Calculated properties

Task: estimate the HSE result for O_i at the CoSi2(001)/Si0.5Ge0.5(001) interface (1.62×10¹⁴/cm²) (remark: an idealized interface; the same calculation in r2SCAN failed its lab check).
Answer: electron barrier 0.65 eV and hole barrier 0.28 eV

Q: What does r²SCAN+rVV10 give for orthorhombic AgNpScSe4 [Imma]?
A: The volume is 26.5 Å³ per atom.

Q: What does rVV10 give for hexagonal AlAsC2Nb4 [P-6m2] (remark: doubtful: it includes the strain energy of another functional's geometry)?
A: The formation energy is -0.53 eV per atom.

Q: What does MS0 give for Cu3AgBr4 [P-43m]?
A: The mean electron effective mass is 0.19 electron masses.

Task: estimate the r²SCAN+rVV10 result for cubic LaZn(110)/hexagonal GaN(11-20) (remark: this method failed a lab check: work of separation).
Answer: work of separation 2.03 J/m²

Task: estimate the r²SCAN+rVV10 result for rhombohedral I6NaPb2Tl [R3].
Answer: nearest neighbours (Na–I) 3.18 Å, nearest neighbours (Pb–I) 3.18 Å and nearest neighbours (Tl–I) 3.39 Å

Task: estimate the HSE result for hexagonal CaGe3O13Y4 [P6_3].
Answer: calculated least direct gap 5.35 eV and calculated band gap with spin-orbit coupling 5.35 eV

Q: What does r²SCAN give for trigonal C3Ca2MgO9 [P31c]?
A: The vibrational free energy (50 K) is 104 meV/atom, the vibrational free energy (100 K) is 103 meV/atom, the vibrational free energy (200 K) is 95 meV/atom, the vibrational free energy (298 K) is 81 meV/atom, the vibrational free energy (600 K) is 8 meV/atom and the vibrational free energy (1000 K) is -138 meV/atom.

Q: What does r²SCAN give for triclinic Lu3O7Ta [P-1]?
A: The elastic constant (C44) is 84.2 GPa, the elastic constant (C55) is 93.9 GPa, the elastic constant (C66) is 97.6 GPa, the elastic constant (C14) is 5.8 GPa, the elastic constant (C15) is -4.2 GPa and the elastic constant (C16) is 1.7 GPa.

Task: estimate the r²SCAN+U result for the (121) surface of LaMoO3 [Pnma].
Answer: surface ionization energy 4.31 eV

Q: What does r²SCAN with HSE06 band edges give for a Zr-on-Cu antisite in rhombohedral Cu4S16Zr7 [R3m] (Wyck. 3a, frac. coords. 0 0 0.29) (remark: further charges may be stable; Its formation energy is below zero at every Fermi level, so either the crystal takes up this defect in bulk, or a competing phase that would limit it isn't listed)?
A: The transition level above valence band (+3/+2) is 1.02 eV, the transition level below conduction band (+3/+2) is 0.07 eV, the transition level above valence band (+2/+1) is 1.06 eV, the transition level below conduction band (+2/+1) is 0.03 eV, the transition level above valence band (+1/0) is 1.08 eV and the transition level below conduction band (+1/0) is 0.01 eV.

Task: estimate the r²SCAN result for monoclinic PmS6Tm3 [P2_1/m].
Answer: formation energy -2.42 eV per atom

Q: What does r²SCAN give for cubic AlF6K3?
A: The shear modulus is 13.8 GPa, the Young's modulus is 37.7 GPa, the Poisson ratio is 0.36, the density is 2.75 g/cm³, the hydrostatic bulk modulus is 46.2 GPa and the universal anisotropy index is 9.4.

Q: What does r²SCAN give for trigonal As2O6Tl [P-31m] (temp. 300 K)?
A: The frequency below which heat is carried (50%) is 134 cm-1 and the frequency below which heat is carried (90%) is 351 cm-1.

Q: What does r²SCAN give for monoclinic Li2O2 [C2/m]?
A: The strongest infrared line is 474 cm-1, the strongest infrared line's intensity is 454 km/mol, the total infrared intensity is 1218 km/mol and the highest polar longitudinal frequency is 707 cm-1.

Task: estimate the r²SCAN+rVV10 result for monoclinic C13H9ClOS [P2_1].
Answer: mean Bader basin volume (C) 10.7 Å³, mean Bader basin volume (H) 6.1 Å³, mean Bader basin volume (O) 18.6 Å³, mean Bader basin volume (S) 24.8 Å³ and mean Bader basin volume (Cl) 28.9 Å³